Simulation summary

wurtzite CdS / SCAN / volume of the unit cell 100.6 Å³ / number of formula units Z 2
CuMoTi₂ (Fm3̄m) / LAK / volume of the unit cell 249.9 Å³ / number of formula units Z 4